DFT-r2SCAN run on BaTc2O8 (space group C2/m) finished: electron effective mass m_e* at 7° to [101] = 2.1 m_e, electron effective mass m_e* at 8° to [101̄] = 3.1 m_e, effective mass of electrons along the crystallographic b axis = 17 m_e
r2SCAN+U run on rhombohedral Ag2 Br6 U1 (space group R3̄, #148) finished: conduction-band effective mass parallel to the ab plane = 11 m_e, conduction-band effective mass along c = 46 m_e
r2SCAN+U run on triclinic F5 Mg1 Mn1 (space group P1̄, #2) finished: electron effective mass m_e* at 10° to [110] = 1.5 m_e, electron effective mass m_e* at 13° to [11̄0] = 4.7 m_e
DFT-r2SCAN run on tetragonal Cd4 Mg1 O5 (space group I4/m, #87) finished: conduction-band effective mass parallel to the ab plane = 0.19 m_e, conduction-band effective mass along c = 0.19 m_e
DFT-r2SCAN run on CsAuSiH6 (space group P1) finished: electron effective mass m_e* at 14° to [101̄] = 0.45 m_e, electron effective mass at 2° from the normal to the ac plane = 1.0 m_e, electron effective mass m_e* at 8° to [101] = 2.0 m_e
DFT-r2SCAN run on YZr5O12 (space group P1) finished: electron effective mass at 29° from the normal to the ac plane = 2.1 m_e, m_e* (43° from [001]) = 34 m_e, electron mass 44° off the ab-plane normal = 38 m_e
r2SCAN+rVV10 run on monoclinic Br4 Ga1 Tl1 (space group P2₁/c, #14) finished: electron effective mass m_e* at 16° to [101] = 1.3 m_e, electron effective mass m_e* at 15° to [101̄] = 1.3 m_e, effective mass of electrons along the crystallographic b axis = 2.2 m_e
r2SCAN+U run on orthorhombic Cu1 Fe1 Li1 O4 (space group Imma, #74) finished: effective mass of electrons along the crystallographic b axis = 1.8 m_e, m_e* along a = 1.9 m_e, conduction-band effective mass along c = 34 m_e
r2SCAN+rVV10 run on rhombohedral Ag1 S3 Sb1 (space group R3̄, #148) finished: conduction-band effective mass parallel to the ab plane = 0.13 m_e, conduction-band effective mass along c = 0.28 m_e
r2SCAN+rVV10 run on monoclinic Cl2 Te2 U1 (space group C2/m, #12) finished: effective electron mass m*_e (∥ [101̄]) = 0.080 m_e, electron effective mass m_e* at 2° to [101] = 2.5 m_e, effective mass of electrons along the crystallographic b axis = 33 m_e
r2SCAN+U+rVV10 run on NiNpCl6 (space group P-31m) finished: conduction-band effective mass along c = 16 m_e
DFT-r2SCAN run on AgBiGe2O6 (space group C2/c) finished: m_e* (7° from [001]) = 0.54 m_e, conduction-band effective mass 7° off the bc-plane normal = 1.8 m_e, effective mass of electrons along the crystallographic b axis = 3.0 m_e
r2SCAN+rVV10 run on CsCe2AgS5 (space group I4/mcm) finished: conduction-band effective mass parallel to the ab plane = 12 m_e
r2SCAN+rVV10 run on tetragonal Br7 Ca2 Cs1 Rb2 (space group I4/mmm, #139) finished: conduction-band effective mass parallel to the ab plane = 0.39 m_e, conduction-band effective mass along c = 0.42 m_e
r2SCAN+rVV10 run on tetragonal Cl7 P1 (space group P4̄2₁m, #113) finished: conduction-band effective mass parallel to the ab plane = 2.1 m_e, conduction-band effective mass along c = 5.5 m_e
DFT-r2SCAN run on monoclinic Na2 Np1 S4 Tl1 (space group P2/m, #10) finished: effective mass of electrons along the crystallographic b axis = 1.4 m_e, conduction-band effective mass 13° off the bc-plane normal = 11 m_e